Calculated properties

r²SCAN run on Li5Mg3Pd5Ge5 [R3m] finished: E_form = -0.51 eV atom⁻¹
r²SCAN run on manganese cobalt tin arsenide Mn3Co6Sn2As [No. 164] finished: E_form = -0.15 eV atom⁻¹
r²SCAN run on barium lead copper sulfide BaPbCu2S4 [No. 40] finished: E_form = -0.85 eV atom⁻¹
optB86b-vdW run on niobium iodide NbI5 [No. 194] finished: E_form = -0.34 eV atom⁻¹; vs lab value: NbI5 (phase not stated): formation enthalpy = -268.6 kJ/mol (298 K)